r²SCAN run on CsFeI2Br (C2/m), spiral order, spins rotating in 120° steps finished: max. atomic spin moment ms = 3.407 μ_B, energy referenced to the calculation started from parallel spins = -0.955 meV per Fe atom
MGGAC run on Cs2VI5Br (I4mm) finished: max. atomic spin moment ms = 1.246 μ_B
HSE run on Y2FeAu (P4/mmm) (remark: doubtful) finished: max. atomic spin moment ms = 2.729 μ_B
HSE run on CsUCuSe3 (Cmcm), +1.5% biaxial strain in the (100) plane finished: max. atomic spin moment ms = 1.952 μ_B
GGA-PBEsol run on CaTiF5 (C2/c) finished: max. atomic spin moment ms = 0.730 μ_B
HISS run on β-Co2As2O7 (C2/m), (110) face, 14.9 Å thick layer finished: max. atomic spin moment ms = 2.754 μ_B
HSE run on CsErS2 (R-3m) finished: max. atomic spin moment ms = 2.998 μ_B
HSE12s run on MoVS2Se2 (P3m1), at 4 GPa finished: max. atomic spin moment ms = 1.176 μ_B